Within r²SCAN+rVV10, LaAgSb2O5 (space group P422, #89) is found to have a cell volume V (Z = 4) of 648.0 Å³ and a volume per atom of 18.00 Å³.
Within PBEsol, W2Mo2N3 (space group R3m, #160) is found to have a unit cell volume (hexagonal axes, 21 atoms) of 225.8 Å³.
NaSn2 (space group I4/mmm, #139) was studied in r²SCAN, where its cell volume equals 166.2 Å³, its number of formula units Z equals 2 and its volume per atom equals 27.69 Å³.
In2ScAlO6 (space group P4/mmm) was studied in PBE, where its unit cell volume equals 118.8 Å³, its number of formula units Z equals 1 and its volume per atom equals 11.88 Å³.